At the PBEsol level, FeSi-type RuSi [P213] (remark: doubtful: the gap is so narrow that the bands may be inverted) shows an electron band mass of 0.93 m₀.

According to r²SCAN, Mo2BC (molybdenum boron carbide) [Cmcm] has a mean phonon frequency ⟨ω⟩ for Mo atoms of 199 cm⁻¹, a mean phonon frequency ⟨ω⟩ for B atoms of 583 cm⁻¹ and a mean phonon frequency ⟨ω⟩ for C atoms of 578 cm⁻¹.

At the SevenNet-0 (machine-learned potential) level, Ga4Al2PSb5 [P3m1] shows an arithmetic mean of the Voigt and Reuss shear moduli of 18.02 GPa, a Young's modulus (Voigt–Reuss–Hill average) of 47.73 GPa, an elastic tensor component C11 of 69.84 GPa, an elastic tensor component C12 of 32.63 GPa, an elastic tensor component C13 of 31.47 GPa and an elastic tensor component C33 of 76.36 GPa.

At the r2SCAN with HSE06 band edges level, H at an interstitial site in CaZrSi2O7 [C2] (in the growth limit that most favours this defect) (remark: further charges may be stable) shows a formation energy with the Fermi level at midgap of 0.98 eV.